1. Na$_{2}$S·5H$_{2}$O (space group Cmcm): r2SCAN+rVV10 enthalpy of formation -1.13 eV atom⁻¹; vs experimental value: formation enthalpy = -1.091 eV/atom (298 K)
2. AuNb$_{2}$C (space group P6$_{3}$/mmc): vdW-DF2 density of states N(E) averaged over approximately E$_{F}$ ± 0.2 eV 0.558 states/eV per atom
3. Cs$_{3}$Ge$_{2}$Br$_{9}$ (space group P3m1): r2SCAN+rVV10 enthalpy of formation -1.29 eV atom⁻¹
4. fergusonite YNbO4 (space group C2/c), Nb vacancy: HSE06 hybrid DFT trap level E$_{t}$ − E$_{v}$ (−1/−2) 2.45 eV, trap depth E$_{c}$ − E$_{t}$ (−1/−2) 2.79 eV
5. C$_{7}$H$_{12}$Ag$_{3}$N$_{3}$O$_{6}$S (space group P$\bar{1}$): r2SCAN+rVV10 enthalpy of formation -0.47 eV atom⁻¹
6. Bi$_{3}$SbSe$_{6}$ (space group P2$_{1}$/m), vacant Bi site ($\mathrm{Va_{Bi}}$), crystallographic site 2e at (0.42, 0.25, 0.85), synthesis conditions most favoring the defect: r2SCAN+rVV10 with HSE06 band edges formation energy at the VBM for charge state +3 0.03 eV, formation energy at the VBM for charge state +2 0.47 eV, formation energy at the VBM for charge state +1 0.50 eV, formation energy at the VBM for charge state -1 1.74 eV, formation energy at the VBM for charge state -2 2.49 eV, formation energy at the VBM for charge state -3 2.65 eV
7. Zn$_{2}$HgMg$_{2}$Te$_{5}$ (space group R3m): HSE06 hybrid DFT lattice constant a 4.492 Å, lattice constant c 55.20 Å, theoretical density 5.257 g/cm^3, mean nearest-neighbour distance 2.730 Å, shortest Hg–neighbor distance in the first coordination shell 2.804 Å, longest Hg–neighbour distance in the first coordination sphere 2.820 Å
8. Ni$_{4}$LuB (space group P6/mmm), dilute O substituting for B ($\mathrm{O_{B}}$): r2SCAN meta-GGA (remark: with a chemical potential of -1.17 eV for the replaced atom) solution energy E$_{sol}$ (elemental solute reference) -0.68 eV
9. AlCo$_{2}$Ti$_{3}$ (space group P4/mmm), (110) facet, 4.0 Å thick film: DFT (PBEsol) workfunction 4.06 eV
10. AlHo$_{2}$Si$_{2}$ (space group Immm): r2SCAN meta-GGA mean Bader atomic volume of holmium 17.0 Å3, mean Bader atomic volume of aluminum 14.6 Å3, mean Bader atomic volume of silicon 25.4 Å3
11. CrGaF$_{6}$ (space group R$\bar{3}$): r2SCAN+U (remark: without LO-TO splitting) maximum zone-center phonon frequency (no LO-TO splitting) 657 1/cm
12. Bi$_{3}$SbTe$_{6}$ (space group R$\bar{3}$m), Sb 3d5/2 photoelectron line: HSE06 hybrid DFT binding energy with respect to the top of the valence band 525.93 eV
13. Y$_{3}$C$_{2}$ (space group P$\bar{3}$m1): r2SCAN+rVV10 bulk modulus 58 GPa
14. MoTiN$_{2}$ (space group Pmmn): r2SCAN meta-GGA (remark: metallic, and in good metals electrons carry most of the heat) electronic part of the thermal conductivity at 300 K derived from the electrical resistivity via the W–F law 28 W/(m·K), bulk modulus divided by modulus of rigidity 1.53, longitudinal elastic wave velocity (v$_{l}$) 9.15 km s⁻¹, shear sound velocity 5.41 km s⁻¹, Debye sound velocity v$_{D}$ 5.99 km s⁻¹, Debye temp. 838 K, minimum phonon thermal conductivity 2.4 W/(m·K)
15. ZnMnIn$_{2}$F$_{6}$ (space group Fm$\bar{3}$m), ε = -3% along [110], all other strain components zero: MACE-MPA-0 (machine-learned potential) strain energy 4.804 meV atom⁻¹, uniaxial tensile stress (negative in compression) -3.376 GPa
16. Pd$_{2}$Ca$_{3}$P$_{3}$ (space group Cmcm): r2SCAN meta-GGA (remark: metallic, and in good metals electrons carry most of the heat) bulk modulus divided by modulus of rigidity 1.74, longitudinal elastic wave velocity (v$_{l}$) 5.44 km s⁻¹, shear sound velocity 3.10 km s⁻¹, Debye sound velocity v$_{D}$ 3.45 km s⁻¹, Debye temp. 377 K, minimum phonon thermal conductivity 0.87 W/(m·K)
17. BSF (space group P2$_{1}$/m): r2SCAN+rVV10 mean B on-site force constant 369 N/m, mean S on-site force constant 232 N/m, mean F on-site force constant 246 N/m
18. ScDy$_{3}$Rb$_{4}$Se$_{8}$ (space group R$\bar{3}$m): r2SCAN+rVV10 electron density-of-states effective mass 0.89 m_e, effective DOS N$_{c}$ (T = 300 K) 2.1e+19 per cm³, CB1–CB2 separation 0.03 eV, effective mass of holes 0.67 m_e, valence-band density-of-states effective mass 1.4 m_e, N$_{V}$ (300 K) 4.1e+19 per cm³
19. claudetite II (arsenic(III) oxide) (space group P2$_{1}$/c): r2SCAN+rVV10 shifted to the HSE06 gap refractive index (589 nm, 23° from c) 1.89, refractive index along the b axis at 589 nm 1.98, principal refractive index at 589 nm (12° from a) 2.02; vs experimental value: refractive index = 1.92 (claudetite)
20. NiAs-type RhTe(10$\bar{1}$1)/orthorhombic La$_{3}$TaO$_{7}$(110): r2SCAN+rVV10 shortest interfacial contact distance 1.94 Å
21. tetragonal rutile stannic oxide, defect pair of Al substituting for Sn and Zn substituting for Sn ($\mathrm{Al_{Sn}}$–$\mathrm{Zn_{Sn}}$): PBE0 binding energy of the complex for ($\mathrm{Al_{Sn}}$–$\mathrm{Zn_{Sn}}$)$^{-2}$ from $\mathrm{Al_{Sn}}^{-1}$ + $\mathrm{Zn_{Sn}}^{-1}$ (positive if bound) 0.23 eV, binding energy of the complex for ($\mathrm{Al_{Sn}}$–$\mathrm{Zn_{Sn}}$)$^{-3}$ from $\mathrm{Al_{Sn}}^{-1}$ + $\mathrm{Zn_{Sn}}^{-2}$ (positive if bound) -0.71 eV
22. Sr6SbP3 (space group P21/m): r2SCAN+rVV10 hole effective mass along b 0.19 m_e, hole effective mass along a direction 7° from [101] 18 m_e
23. amorphous SrTiO3, Ta on Ti's site, mean over sites: HSE06 hybrid DFT (remark: this method failed its lab check; a learned potential made the glass; the carrier often lies away from the defect) trap level E$_{t}$ − E$_{v}$ (+1/0) 3.93 eV, trap depth E$_{c}$ − E$_{t}$ (+1/0) 0.87 eV, trap level E$_{t}$ − E$_{v}$ (0/−1) 4.12 eV, trap depth E$_{c}$ − E$_{t}$ (0/−1) 0.68 eV, trap level E$_{t}$ − E$_{v}$ (+1/−1) 4.03 eV, trap depth E$_{c}$ − E$_{t}$ (+1/−1) 0.78 eV
24. Ga$_{2}$IrSc (space group P2$_{1}$/m): r2SCAN meta-GGA Ga 4p electron count per atom (filled states) 2.3, occupied Ga 4p band centre relative to E$_{F}$ -3.47 eV